SOGGA predicts that the (101) Sc₂Sb surface (space group P4/nmm) (11.0 Å thin film) has a WF of 2.7 eV.
r2SCAN+rVV10 gives Sb₃AsS₆ (space group Pmc2₁) an incompressibility of 28 GPa.
DFT (r2SCAN) gives MgIn₃Sn₂ (space group Cmmm) a CIE L* of 95, a CIELAB red-green coordinate a* of 0.00, a b* value of 0.00 and a chroma (C*ab) of 0.00.
LC-ωPBE predicts that AgC₄N₃ (space group Ima2) (+1.6% (010) biaxial strain, out-of-plane dimension fixed) has a calculated E_gap of 10.1 eV.
DFT (r2SCAN) predicts that the (010) Pt₄AgSn₅ surface (space group Cmcm) has a surface energy γ of 0.9 J/m2.
DFT (r2SCAN) predicts that Sr₆La₂Al₅Ta₃O₂₄ (space group R-3m) has an average QTAIM charge of Sr of 1.62 e, an average QTAIM charge of La of 2.15 e, an average QTAIM charge of Al of 2.60 e, an average QTAIM charge of Ta of 2.98 e and an average QTAIM charge of O of -1.50 e.
DFT (r2SCAN) gives Y₂VO₄(AsO₄) (space group I-4m2) (evaluated at temperature T = 300 K) a κ_lat (a axis) of 8.4 W/(m K), a lattice thermal conductivity κl in the b direction of 8.4 W/(m K) and a lattice part of the thermal conductivity along c of 12 W/(m K).
DFT (r2SCAN) predicts that AgCuGa₂O₄ (space group P-6m2) has a Kurtz–Perry effective second-harmonic generation coefficient dKP of 1.80 pm/V, a largest second-harmonic generation d coefficient for all-parallel polarisations of 2.60 pm/V and a Miller's delta of 0.019 pm/V.
DFT (r2SCAN) gives Hf₂ZrTiN (space group P4/mmm) an interband part of Im ε(ω) at a photon energy of 3 eV of 16 and an interband part of Im ε(ω) at a photon energy of 5 eV of 9.2.
DFT (r2SCAN) gives Nb₆MnPd (space group Pm-3) a volume per atom of 17 A^3/atom.
r2SCAN+rVV10 gives CsNb₆I₁₁ (space group P6₃22) an average QTAIM charge of Cs of 0.86 e, an average QTAIM charge of Nb of 0.88 e and an average QTAIM charge of I of -0.56 e.
r2SCAN+rVV10 gives C₁₅H₁₄N₂OS (space group P-1) an n-type DOS effective mass of 5.7 m_0, a Nc at 300 K of 3.4e+20 cm⁻³, a ΔE to next CB of 0.11 eV, a hole mass of 30 m_0, a hole DOS effective mass of 14 m_0 and a valence band effective density of states Nv at 300 K of 1.4e+21 cm⁻³.